First-principles data

With r2SCAN with HSE06 band edges, we obtain for Na on K's site in KNa2O(OH) (I4mm) (in the growth that favours it most) a defect formation energy at the valence band maximum (q = 0) of 0.37 eV and a defect formation energy at the valence band maximum (q = -1) of 4.75 eV.

With r2SCAN+rVV10, we obtain for C14H17ClO3S (No. 4) a shortest H–O bond length of 0.98 angstrom, a shortest C–H bond length of 1.08 angstrom, a shortest C–O bond length of 1.21 angstrom, a first-neighbor distance r(C–C) of 1.39 angstrom, a shortest C–S bond length of 1.78 angstrom and a shortest C–Cl bond length of 1.80 angstrom.

Calculations on KBaVF6 (P3m1) with r2SCAN with spin–orbit coupling yield a μ₀M_spin of 0.18 T.

Calculations on Hf6AuAs2 (No. 189) with r²SCAN yield a shortest Hf–Au bond length of 2.69 angstrom and a shortest Hf–As bond length of 2.79 angstrom.

With r2SCAN shifted to the HSE06 gap, we obtain for LiSiB6 (No. 64) a refractive index along the a axis at 589 nm of 2.98, a n (E ∥ b, λ = 589 nm) of 2.92 and a refractive index for 589 nm light polarised parallel to the c-axis of 2.94.

With r²SCAN, we obtain for Ag6TeF12 (No. 148) a per-atom electron population of the occupied Ag(4d) states of 9.7, a centroid of the occupied Ag 4d PDOS (E_F = 0) of -1.68 eV, a per-atom electron population of the occupied Te(5s) states of 1.7, a centroid of the occupied Te 5s PDOS (E_F = 0) of -8.87 eV, a per-atom electron population of the occupied Te(5p) states of 1.3 and a centroid of the occupied Te 5p PDOS (E_F = 0) of -7.13 eV.

With PET-OMat-S (machine-learned potential), we obtain for MnRh5Ni2 (I4/mmm) (remark: without LO-TO splitting) an ω_max(Γ) of 243 cm-1.

Calculations on ScCuZnAsP (P3m1) with r²SCAN yield a calculated density of 5.44 g/cm^3, a formation energy with respect to competing phases of 4 meV atom⁻¹ and a cohesive energy of the solid of 3.90 eV/atom.